Computed values

Task: estimate the r2SCAN result for anti-Ruddlesden–Popper Bi₂Ca₄O (+4.5% shear strain between [100] and [001]).
Answer: lowest q = 0 optical phonon frequency ν_opt (minus sign if imaginary) 53.86 cm^-1

Q: What does r2SCAN shifted to the HSE06 gap give for orthorhombic-I zirconia in Pbca, #61?
A: The RI at 589 nm (along a) is 2.16, the refractive index at 589 nm for light polarized along b is 2.23 and the refractive index nc at 589 nm is 2.19.
When ZrO2 (phase not stated) is measured, the refractive index is 2.2 (mean index) and the refractive index is 2.13.

Q: What does r2SCAN+rVV10 give for orthorhombic Ba₄P₂O(010) in Cmce, #64 (Ba termination above P)?
A: The surface formation energy is 0.56 J m⁻².

Q: What does PET-MAD-S 1.6+D3(BJ) (machine-learned potential) give for monoclinic ScBr₂I in C2/m, #12?
A: The mean atomic volume is 33.1 Å³ per atom.

Q: What does HSE06+BSE give for rhombohedral YKSeTe in R3m, #160?
A: The binding energy E_bind of the lowest momentum-direct exciton is 0.507 eV and the excitation energy of the lowest-lying bright excitonic state is 2.567 eV.

Q: What does r2SCAN give for hexagonal SnAu₂Sr in P6₃/mmc, #194?
A: The electric field gradient Vzz at Sr is -1.40 ×10²¹ V/m², the electric field gradient asymmetry η at the strontium nucleus is 0.00, the abs(CQ) for Sr is 10.3 MHz, the highest ν_NQR(Sr) is 1.72 MHz, the electric field gradient Vzz at Sn is -3.42 ×10²¹ V/m² and the electric field gradient asymmetry η at the tin nucleus is 0.00.

Q: What does r2SCAN give for HfCoGe2 in P4/nmm (+4.5% biaxial strain in the (110) plane)?
A: The lowest q = 0 optical phonon frequency ν_opt (minus sign if imaginary) is 77.97 cm^-1.

Task: estimate the r2SCAN+rVV10 result for orthorhombic MoO₃ (molybdenum trioxide) in Cmcm, #63 (no spin).
Answer: heat of formation -2.08 eV per atom
In experiments on MoO3 (MoO3 type, Pnma), the formation enthalpy is -745.6 kJ/mol (298 K).